Formula; Space group; Case; Method; Remark; Result
Cd4 Mg1 S5; I-4; substitutional N on the S site (N_S), Wyckoff site 8g, x = 0.1, y = 0.81, z = 0.76; hybrid DFT (HSE06); further charges may be stable; "trap level Et − Ev (2+/+) 0.47 eV; trap depth Ec − Et (2+/+) 2.12 eV; trap level Et − Ev (+/−) 0.75 eV; trap depth Ec − Et (+/−) 1.83 eV"
laurionite-type Pb(OH)I; -; substitutional N on the O site (N_O); r2SCAN with HSE06 band edges; -; "trap level Et − Ev (2+/+) 0.69 eV; trap depth Ec − Et (2+/+) 3.00 eV; trap level Et − Ev (+/0) 0.74 eV; trap depth Ec − Et (+/0) 2.94 eV; trap level Et − Ev (0/−) 0.89 eV; trap depth Ec − Et (0/−) 2.79 eV"
Hf1 O4 Zr1; Pc; C-La pair (C_O–La_Zr), alloy with ordered site occupancy; hybrid DFT (HSE06); the host may rearrange around C_O–La_Zr(+3); "trap level Et − Ev (3+/+) 2.92 eV; trap depth Ec − Et (3+/+) 2.66 eV"
MgCdSn2As4; I-4; Li on Cd's site; r2SCAN+rVV10 with HSE06 band edges; -; "trap level Et − Ev (0/−) 0.02 eV; trap depth Ec − Et (0/−) 0.82 eV"
Si; -; Se-O pair (Se_Si–O_i); hybrid DFT (HSE06); -; "trap level Et − Ev (2+/+) 0.60 eV; trap depth Ec − Et (2+/+) 0.54 eV; trap level Et − Ev (+/0) 0.96 eV; trap depth Ec − Et (+/0) 0.18 eV"
Ca2Ta2O7; C2/m; Ca vacancy; r2SCAN with HSE06 band edges; -; "trap level Et − Ev (−/2−) 1.97 eV; trap depth Ec − Et (−/2−) 4.28 eV"
N3 Sr2 Ta1; C2/c; substitutional W on the Ta site (W_Ta); r2SCAN with HSE06 band edges; -; "trap level Et − Ev (+/0) 2.60 eV; trap depth Ec − Et (+/0) 0.91 eV"
skippenite (Bi2TeSe2); R-3m; Bi vacancy; hybrid DFT (HSE06); further charges may be stable; "trap level Et − Ev (3+/+) 0.23 eV; trap depth Ec − Et (3+/+) 0.97 eV; trap level Et − Ev (+/3−) 0.47 eV; trap depth Ec − Et (+/3−) 0.73 eV"
rhombohedral BiAlO3; R3c; interstitial H; DD-RSH-CAM; -; "trap level Et − Ev (+/−) 4.38 eV; trap depth Ec − Et (+/−) 0.31 eV"
monoclinic Cu2GeS3; -; Cu on the Ge site (Cu_Ge); DD-RSH-CAM; further charges may be stable; "trap level Et − Ev (−/2−) 1.06 eV; trap depth Ec − Et (−/2−) 0.44 eV"
Y2ZnO4; C2/m; O vacancy, site 4i at 0.08 0 0.65; DD-RSH-CAM; further charges may be stable; "trap level Et − Ev (2+/+) 4.67 eV; trap depth Ec − Et (2+/+) 1.36 eV; trap level Et − Ev (+/0) 5.34 eV; trap depth Ec − Et (+/0) 0.69 eV"
Ba2 P2 Se6; P21/c; substitutional As on the Se site (As_Se), reduced coordinates (0.33, 0.52, 0.26), position 4e; r2SCAN+rVV10 with HSE06 band edges; -; "trap level Et − Ev (2+/+) 0.14 eV; trap depth Ec − Et (2+/+) 2.99 eV; trap level Et − Ev (+/0) 0.68 eV; trap depth Ec − Et (+/0) 2.45 eV; trap level Et − Ev (0/−) 1.38 eV; trap depth Ec − Et (0/−) 1.75 eV"
hexagonal GeO2; -; Al-vacancy pair (Al_Ge–V_O); DFT (r2SCAN); -; "trap level Et − Ev (+/0) 2.50 eV; trap level Et − Ev (0/−) 2.75 eV"
spinel Mg2GeO4; -; Ge on the Mg site (Ge_Mg); DD-RSH-CAM; further charges may be stable; "trap level Et − Ev (2+/0) 5.42 eV; trap depth Ec − Et (2+/0) 1.80 eV"
Mg3 N6 Ti2 Zr1; C2/m; N vacancy (V_N), Wyckoff 8j, x = 0.25, y = 0.17, z = 0.27; hybrid DFT (HSE06); "further charges may be stable; By its imaginary polar vibration the perfect crystal would distort at 0 K, and these numbers are for the undistorted form"; "trap level Et − Ev (3+/2+) 1.00 eV; trap depth Ec − Et (3+/2+) 0.51 eV; trap level Et − Ev (2+/+) 1.43 eV; trap depth Ec − Et (2+/+) 0.08 eV; trap level Et − Ev (+/0) 1.51 eV; trap depth Ec − Et (+/0) 0.00 eV"
Ba2 In1 Sb1 Se5; Cmc21; substitutional Cr on the In site (Cr_In); r2SCAN+rVV10 with HSE06 band edges; "further charges may be stable; By its imaginary polar vibration the perfect crystal would distort at 0 K, and these numbers are for the undistorted form"; "trap level Et − Ev (+/0) 0.48 eV; trap depth Ec − Et (+/0) 0.99 eV; trap level Et − Ev (0/−) 0.71 eV; trap depth Ec − Et (0/−) 0.77 eV; trap level Et − Ev (−/2−) 1.29 eV; trap depth Ec − Et (−/2−) 0.19 eV"
Ca3 Ga2 P4; C2/c; P vacancy (V_P), site (0.15, 0.09, 0.94), multiplicity 8, Wyckoff letter f; hybrid DFT (HSE06); further charges may be stable; "trap level Et − Ev (+/0) 0.84 eV; trap depth Ec − Et (+/0) 0.84 eV; trap level Et − Ev (0/−) 0.90 eV; trap depth Ec − Et (0/−) 0.79 eV"
scheelite-type ScVO4; I41/a; interstitial V; hybrid DFT (HSE06); further charges may be stable; "trap level Et − Ev (5+/3+) 1.54 eV; trap depth Ec − Et (5+/3+) 2.44 eV; trap level Et − Ev (3+/2+) 2.19 eV; trap depth Ec − Et (3+/2+) 1.79 eV; trap level Et − Ev (2+/+) 2.26 eV; trap depth Ec − Et (2+/+) 1.71 eV"
SrAgAsO4; Cmcm; Sr on Ag's site; DD-RSH-CAM; -; "trap level Et − Ev (+/0) 5.01 eV; trap depth Ec − Et (+/0) 0.06 eV"
Mg3Al2Si3O12 garnet; -; substitutional Ce on the Mg site (Ce_Mg); r2SCAN with HSE06 band edges; -; "trap level Et − Ev (2+/+) 3.12 eV; trap depth Ec − Et (2+/+) 3.94 eV; trap level Et − Ev (+/−) 6.50 eV; trap depth Ec − Et (+/−) 0.56 eV"
Ir1 S1 Si1; P21/c; substitutional F on the S site (F_S); r2SCAN with HSE06 band edges; further charges may be stable; "trap level Et − Ev (+/0) 1.38 eV; trap depth Ec − Et (+/0) 0.43 eV; trap level Et − Ev (0/−) 1.61 eV; trap depth Ec − Et (0/−) 0.20 eV"
scheelite-type CaSeO4; -; substitutional Cl on the O site (Cl_O); hybrid DFT (HSE06); -; "trap level Et − Ev (+/0) 3.16 eV; trap depth Ec − Et (+/0) 2.62 eV; trap level Et − Ev (0/−) 3.35 eV; trap depth Ec − Et (0/−) 2.43 eV"
Cu1 Ga1 S1 Se1; I212121; substitutional Mg on the Ga site (Mg_Ga); hybrid DFT (HSE06); -; "trap level Et − Ev (0/−) 0.06 eV; trap depth Ec − Et (0/−) 1.68 eV"
Dy1 O2 Rb1; R-3m; native Rb interstitial (Rb_i); hybrid DFT (HSE06); "further charges may be stable; 4f levels left out"; "trap level Et − Ev (+/0) 5.04 eV; trap depth Ec − Et (+/0) 0.04 eV"